Calculated properties

With r2SCAN meta-GGA, we obtain for Sc$_{2}$Mn$_{4}$Al$_{3}$C$_{3}$ (C2/c) an electrons per atom (filled shells, Sc 3d) of 1.9, a band centre from the Fermi level (filled shells, Sc 3d) of -2.62 eV, an electrons per atom (filled shells, Mn 3d) of 5.7, a band centre from the Fermi level (filled shells, Mn 3d) of -2.78 eV, an electrons per atom (filled shells, Al 3p) of 2.5 and a band centre from the Fermi level (filled shells, Al 3p) of -3.51 eV.
Calculations on Ca$_{8}$Pd$_{2}$Sb (C2/m) with r2SCAN meta-GGA yield an electrons per atom (filled shells, Pd 4d) of 9.7, a band centre from the Fermi level (filled shells, Pd 4d) of -3.09 eV, an electrons per atom (filled shells, Sb 5s) of 1.9, a band centre from the Fermi level (filled shells, Sb 5s) of -9.47 eV, an electrons per atom (filled shells, Sb 5p) of 4.9 and a band centre from the Fermi level (filled shells, Sb 5p) of -2.67 eV.
With r2SCAN meta-GGA, we obtain for NaCl-type thulium phosphide an electrons per atom (filled shells, Tm 5d) of 2.0, an electrons per atom (filled shells, P 3p) of 4.0 and a band centre from the Fermi level (filled shells, P 3p) of -2.35 eV.
Calculations on C$_{13}$H$_{10}$Cl$_{2}$O$_{3}$S (P$\bar{1}$) with r2SCAN+rVV10 yield an electrons per atom (filled shells, C 2p) of 2.8, a band centre from the valence band top (filled shells, C 2p) of -4.39 eV, an electrons per atom (filled shells, H 1s) of 0.7, a band centre from the valence band top (filled shells, H 1s) of -5.17 eV, an electrons per atom (filled shells, O 2p) of 4.6 and a band centre from the valence band top (filled shells, O 2p) of -3.88 eV.
Calculations on Ba$_{2}$Au$_{4}$Ga$_{3}$Sb (P$\bar{4}$m2) with r2SCAN meta-GGA yield an electrons per atom (filled shells, Ga 4p) of 2.4, a band centre from the Fermi level (filled shells, Ga 4p) of -3.00 eV, an electrons per atom (filled shells, Sb 5s) of 1.7, a band centre from the Fermi level (filled shells, Sb 5s) of -9.55 eV, an electrons per atom (filled shells, Sb 5p) of 3.8 and a band centre from the Fermi level (filled shells, Sb 5p) of -3.28 eV.
With r2SCAN meta-GGA, we obtain for Fe$_{3}$Ir$_{3}$Si$_{2}$ (R3m) an electrons per atom (filled shells, Fe 3d) of 6.6, a band centre from the Fermi level (filled shells, Fe 3d) of -3.61 eV, an electrons per atom (filled shells, Ir 5d) of 8.1, a band centre from the Fermi level (filled shells, Ir 5d) of -4.19 eV, an electrons per atom (filled shells, Si 3p) of 3.0 and a band centre from the Fermi level (filled shells, Si 3p) of -5.71 eV.
Calculations on InScFr2F6 (Fm-3m, cubic) with r2SCAN meta-GGA yield an electrons per atom (filled shells, Sc 3d) of 1.1, a band centre from the valence band top (filled shells, Sc 3d) of -4.32 eV, an electrons per atom (filled shells, In 5s) of 1.8, a band centre from the valence band top (filled shells, In 5s) of -1.23 eV, an electrons per atom (filled shells, In 5p) of 0.5 and a band centre from the valence band top (filled shells, In 5p) of -4.86 eV.
Calculations on MnRh$_{3}$Ga$_{4}$ (P4/mmm) with r2SCAN meta-GGA yield an electrons per atom (filled shells, Ga 4p) of 2.1 and a band centre from the Fermi level (filled shells, Ga 4p) of -4.54 eV.
Calculations on Rb$_{2}$Zn(H$_{2}$P$_{2}$O$_{7}$)$_{2}$·2H$_{2}$O (P$\bar{1}$) with r2SCAN meta-GGA yield an electrons per atom (filled shells, Rb 4p) of 6.0, a band centre from the valence band top (filled shells, Rb 4p) of -8.03 eV, an electrons per atom (filled shells, Zn 3d) of 10, a band centre from the valence band top (filled shells, Zn 3d) of -3.03 eV, an electrons per atom (filled shells, H 1s) of 0.4 and a band centre from the valence band top (filled shells, H 1s) of -6.94 eV.
Calculations on La$_{5}$Cu$_{2}$Zn (I4/mcm) with r2SCAN meta-GGA yield an electrons per atom (filled shells, La 5d) of 2.5, a band centre from the Fermi level (filled shells, La 5d) of -1.31 eV, an electrons per atom (filled shells, La 4f) of 0.1, a band centre from the Fermi level (filled shells, La 4f) of -1.08 eV, an electrons per atom (filled shells, Cu 3d) of 9.6 and a band centre from the Fermi level (filled shells, Cu 3d) of -3.19 eV.
Calculations on MnTi$_{3}$Sn$_{2}$(PO$_{4}$)$_{6}$ (R3) with r2SCAN+U yield an electrons per atom (filled shells, Mn 3d) of 5.2, a band centre from the valence band top (filled shells, Mn 3d) of -1.76 eV, an electrons per atom (filled shells, Ti 3d) of 1.9, a band centre from the valence band top (filled shells, Ti 3d) of -5.25 eV, an electrons per atom (filled shells, Sn 5s) of 1.8 and a band centre from the valence band top (filled shells, Sn 5s) of -3.95 eV.
With r2SCAN meta-GGA, we obtain for MgHf$_{3}$Co$_{8}$ (P3m1) an electrons per atom (filled shells, Hf 5d) of 3.3, a band centre from the Fermi level (filled shells, Hf 5d) of -2.74 eV, an electrons per atom (filled shells, Co 3d) of 7.8 and a band centre from the Fermi level (filled shells, Co 3d) of -2.64 eV.
With r2SCAN meta-GGA, we obtain for TaCr$_{3}$Al$_{2}$C$_{2}$ (P3m1) an electrons per atom (filled shells, C 2p) of 3.2 and a band centre from the Fermi level (filled shells, C 2p) of -4.93 eV.
With r2SCAN meta-GGA, we obtain for La2Pt4Sn3Bi (P-4m2) an electrons per atom (filled shells, Bi 6p) of 3.2 and a band centre from the Fermi level (filled shells, Bi 6p) of -3.97 eV.
Calculations on Rb3KAu6S5 (P31m) with r2SCAN+rVV10 yield an electrons per atom (filled shells, S 3p) of 4.8 and a band centre from the valence band top (filled shells, S 3p) of -2.65 eV.
With r2SCAN meta-GGA, we obtain for FeCoRhGa (F$\bar{4}$3m) an electrons per atom (filled shells, Fe 3d) of 6.5, a band centre from the Fermi level (filled shells, Fe 3d) of -3.67 eV, an electrons per atom (filled shells, Co 3d) of 7.8, a band centre from the Fermi level (filled shells, Co 3d) of -2.31 eV, an electrons per atom (filled shells, Rh 4d) of 8.4 and a band centre from the Fermi level (filled shells, Rh 4d) of -3.23 eV.
With r2SCAN+rVV10, we obtain for Y$_{8}$Sn$_{3}$Te$_{4}$Se (R$\bar{3}$m) an electrons per atom (filled shells, Y 4d) of 2.0, a band centre from the Fermi level (filled shells, Y 4d) of -2.97 eV, an electrons per atom (filled shells, Sn 5s) of 1.3, a band centre from the Fermi level (filled shells, Sn 5s) of -7.56 eV, an electrons per atom (filled shells, Sn 5p) of 3.3 and a band centre from the Fermi level (filled shells, Sn 5p) of -1.89 eV.
With r2SCAN meta-GGA, we obtain for Sr$_{5}$Cr$_{2}$N$_{7}$ (P$\bar{1}$) an electrons per atom (filled shells, Cr 3d) of 4.3, a band centre from the valence band top (filled shells, Cr 3d) of -3.80 eV, an electrons per atom (filled shells, N 2p) of 4.3 and a band centre from the valence band top (filled shells, N 2p) of -2.78 eV.
Calculations on Mn$_{3}$Ga$_{4}$ (C2/m) with r2SCAN meta-GGA yield an electrons per atom (filled shells, Mn 3d) of 5.7, a band centre from the Fermi level (filled shells, Mn 3d) of -2.54 eV, an electrons per atom (filled shells, Ga 4s) of 1.2, a band centre from the Fermi level (filled shells, Ga 4s) of -6.47 eV, an electrons per atom (filled shells, Ga 4p) of 2.3 and a band centre from the Fermi level (filled shells, Ga 4p) of -3.63 eV.
With r2SCAN+rVV10, we obtain for KLuGeS3 (P21/m) an electrons per atom (filled shells, K 3p) of 6.0, a band centre from the valence band top (filled shells, K 3p) of -13.96 eV, an electrons per atom (filled shells, Lu 5d) of 1.9, an electrons per atom (filled shells, Lu 4f) of 14, a band centre from the valence band top (filled shells, Lu 4f) of -4.32 eV and an electrons per atom (filled shells, Ge 4s) of 1.6.
With r2SCAN meta-GGA, we obtain for Eu$_{2}$Si (Pnma) an electrons per atom (filled shells, Eu 5d) of 1.5, a band centre from the Fermi level (filled shells, Eu 5d) of -2.06 eV, an electrons per atom (filled shells, Eu 4f) of 6.8, a band centre from the Fermi level (filled shells, Eu 4f) of -0.43 eV, an electrons per atom (filled shells, Si 3p) of 3.0 and a band centre from the Fermi level (filled shells, Si 3p) of -1.53 eV.
With r2SCAN+rVV10, we obtain for bismuthinite (bismuth sulfide) (Pnma) an electrons per atom (filled shells, Bi 6s) of 1.9, a band centre from the valence band top (filled shells, Bi 6s) of -9.83 eV, an electrons per atom (filled shells, Bi 6p) of 2.2, an electrons per atom (filled shells, S 3p) of 4.7 and a band centre from the valence band top (filled shells, S 3p) of -2.04 eV.
With r2SCAN meta-GGA, we obtain for AcNpO$_{4}$(OH)$_{2}$ (P$\bar{1}$) an electrons per atom (filled shells, Ac 6d) of 0.9, a band centre from the valence band top (filled shells, Ac 6d) of -2.65 eV, an electrons per atom (filled shells, Ac 5f) of 0.4, a band centre from the valence band top (filled shells, Ac 5f) of -1.93 eV, an electrons per atom (filled shells, Np 6d) of 1.7 and a band centre from the valence band top (filled shells, Np 6d) of -3.26 eV.
Calculations on Au$_{2}$MnGe (Pmma) with r2SCAN meta-GGA yield an electrons per atom (filled shells, Au 5d) of 9.7, a band centre from the Fermi level (filled shells, Au 5d) of -5.10 eV, an electrons per atom (filled shells, Mn 3d) of 5.5, a band centre from the Fermi level (filled shells, Mn 3d) of -3.47 eV, an electrons per atom (filled shells, Ge 4s) of 1.7 and a band centre from the Fermi level (filled shells, Ge 4s) of -8.65 eV.
With r2SCAN meta-GGA, we obtain for Zr$_{5}$Sn$_{2}$Ge$_{2}$ (Cmce) an electrons per atom (filled shells, Zr 4d) of 3.1, a band centre from the Fermi level (filled shells, Zr 4d) of -1.88 eV, an electrons per atom (filled shells, Sn 5s) of 1.4, a band centre from the Fermi level (filled shells, Sn 5s) of -7.72 eV, an electrons per atom (filled shells, Sn 5p) of 3.0 and a band centre from the Fermi level (filled shells, Sn 5p) of -2.41 eV.
With r2SCAN meta-GGA, we obtain for HgMn(SeCN)$_{4}$ (I$\bar{4}$) an electrons per atom (filled shells, N 2p) of 3.7, a band centre from the valence band top (filled shells, N 2p) of -4.24 eV, an electrons per atom (filled shells, Se 4p) of 4.2 and a band centre from the valence band top (filled shells, Se 4p) of -2.01 eV.
With r2SCAN+U, we obtain for Rb$_{4}$LiNp$_{3}$O$_{12}$ (I4/mmm) an electrons per atom (filled shells, Rb 4p) of 5.9, a band centre from the valence band top (filled shells, Rb 4p) of -8.68 eV, an electrons per atom (filled shells, Np 6d) of 1.7, a band centre from the valence band top (filled shells, Np 6d) of -3.02 eV, an electrons per atom (filled shells, Np 5f) of 3.6 and a band centre from the valence band top (filled shells, Np 5f) of -1.50 eV.
Calculations on Ca$_{2}$Ag$_{2}$Ge (C2/m) with r2SCAN meta-GGA yield an electrons per atom (filled shells, Ag 4d) of 9.8, a band centre from the Fermi level (filled shells, Ag 4d) of -5.00 eV, an electrons per atom (filled shells, Ge 4s) of 1.7, a band centre from the Fermi level (filled shells, Ge 4s) of -8.26 eV, an electrons per atom (filled shells, Ge 4p) of 3.9 and a band centre from the Fermi level (filled shells, Ge 4p) of -2.14 eV.
Calculations on BaCeTi$_{2}$O$_{5}$ (P4/mmm) with r2SCAN+U yield an electrons per atom (filled shells, Ti 3d) of 2.2, a band centre from the Fermi level (filled shells, Ti 3d) of -4.15 eV, an electrons per atom (filled shells, O 2p) of 5.0 and a band centre from the Fermi level (filled shells, O 2p) of -5.71 eV.
With r2SCAN meta-GGA, we obtain for Heusler compound Ru$_{2}$CrSi an electrons per atom (filled shells, Ru 4d) of 7.4, a band centre from the valence band top (filled shells, Ru 4d) of -3.28 eV, an electrons per atom (filled shells, Cr 3d) of 4.9, a band centre from the valence band top (filled shells, Cr 3d) of -2.54 eV, an electrons per atom (filled shells, Si 3p) of 2.7 and a band centre from the valence band top (filled shells, Si 3p) of -4.89 eV.
Calculations on cesium tellurate (Pnma) with r2SCAN meta-GGA yield an electrons per atom (filled shells, Cs 5p) of 5.9, a band centre from the valence band top (filled shells, Cs 5p) of -5.75 eV, an electrons per atom (filled shells, Te 5s) of 0.7, a band centre from the valence band top (filled shells, Te 5s) of -7.60 eV, an electrons per atom (filled shells, Te 5p) of 1.4 and a band centre from the valence band top (filled shells, Te 5p) of -3.33 eV.
Calculations on Gd$_{3}$Ni$_{8}$Al (P6$_{3}$/mmc) with r2SCAN meta-GGA yield an electrons per atom (filled shells, Al 3p) of 2.3 and a band centre from the Fermi level (filled shells, Al 3p) of -3.02 eV.